{"compound": "hexagonal Cu2Ba", "space_group": "P6/mmm, No. 191", "system": "element: H", "method": "r²SCAN", "average binding energy of interstitial H [eV atom⁻¹]": 0.53, "volumetric strain ΔV/V0 due to filling with H [%]": 25.9, "inserted H per f.u.": 4, "ΔE vs. competing phases (H-filled host) [meV atom⁻¹]": 9}
{"compound": "KTh4As5", "space_group": "R-3m", "system": "element: H", "method": "r²SCAN", "average binding energy of interstitial H [eV atom⁻¹]": -0.08, "volumetric strain ΔV/V0 due to filling with H [%]": 3.0, "inserted H per f.u.": 2}
{"compound": "orthorhombic InCu2Ca2", "space_group": "Immm, No. 71", "system": "element: H", "method": "r²SCAN", "average binding energy of interstitial H [eV atom⁻¹]": 0.38, "volumetric strain ΔV/V0 due to filling with H [%]": 11.8, "inserted H per f.u.": 4, "ΔE vs. competing phases (H-filled host) [meV atom⁻¹]": 129}